niobium platinum nitride Nb3PtN (Cmcm) | r2SCAN | volume: 14.9 Å3/atom
BeCdP4Si2 (I-4), antisite silicon on the beryllium sublattice | r²SCAN with HSE06 band edges (remark: further charges may be stable) | ε(2+/+) − E_v: 1.22 eV | E_c − ε(2+/+): 0.84 eV | ε(+/0) − E_v: 1.68 eV | E_c − ε(+/0): 0.38 eV
AlHf3Ir2NiZn2 (Amm2) | r2SCAN | Re(ε) at 633 nm: 2.3 | imaginary relative permittivity (2nk) at 633 nm: 19
F3Ge (P42/mcm) | r2SCAN | E_form: -2.38 eV/atom